DFT results

Calculations on LiMgAlH6 (P321) with DFT-r2SCAN yield an rms vibrational amplitude of lithium in the c direction at 298 K of 0.133 Å, a u_rms of Li perpendicular to c at 298 K of 0.126 Å, an rms vibrational amplitude of magnesium in the c direction at 298 K of 0.099 Å, a u_rms of Mg perpendicular to c at 298 K of 0.100 Å, an rms vibrational amplitude of aluminum in the c direction at 298 K of 0.095 Å and a u_rms of Al perpendicular to c at 298 K of 0.087 Å.
With DFT-r2SCAN, we obtain for KHgScF6 (P-31c) an electron DOS mass m_de of 0.95 m_0, an electron effective density of states (Nc) at 300 K of 2.3e+19 cm⁻³, an energy separation between the two lowest conduction bands of 0.30 eV, a m_h* of 17 m_0, a hole density-of-states effective mass of 22 m_0 and an effective valence band density of states (300 K) of 2.6e+21 cm⁻³.
Calculations on KSn(C2O4)F (P21/c) with DFT-HSE06 yield a computed electronic band gap of 3.69 eV.
With DFT-r2SCAN, we obtain for (HfO2)0.591(SiO2)0.238(TiO2)0.135(Al2O3)0.036 glass (remark: a learned potential made the glass) an ε(0) of 14.207.